Simulation summary

When Te_Cd in MgCd₇Te₈ (space group F4̄3m) (site 4b at 0.5 0.5 0.5, in the growth that favours it most) is calculated with r2SCAN+rVV10 with HSE06 band edges, the formation energy at the VBM for charge state +2 is 0.83 eV, the formation energy at the VBM for charge state +1 is 1.02 eV, the formation energy at the VBM for charge state 0 is 1.62 eV, the formation energy at the VBM for charge state -1 is 3.01 eV and the formation energy at the VBM for charge state -2 is 4.44 eV.

We ran r²SCAN on Mg₅RhAu₂ (space group Pbam) and found that its imaginary part of the interband dielectric function at 0.5 eV is 106, its imaginary part of the interband dielectric function at 0.75 eV is 78, its imaginary part of the interband dielectric function at 1 eV is 57, its imaginary part of the interband dielectric function at 1.25 eV is 37, its imaginary part of the interband dielectric function at 1.5 eV is 26 and its imaginary part of the interband dielectric function at 2 eV is 16.

We ran PET-OMat-S (machine-learned potential) on RuZn₂Cu₄ (space group R3m) and found that its mean atomic volume is 13 A^3/atom.

When Zr3TiBi2P2 (space group P3m1) is calculated with r²SCAN, the lowest optical phonon frequency at Γ (imaginary shown as negative) is 70.34 cm^-1.